First-principles data

DFT-r2SCAN predicts that amorphous SiO2/predominantly crystalline HfO2 with an oxide layer of 75% yttrium and 25% europium (remark: a learned potential made the glass) has a threshold voltage shift ΔV_th of -0.601 V, a thickness gain of 2.602 Å and an energy per cation with respect to the bulk crystalline oxide of -0.072 eV.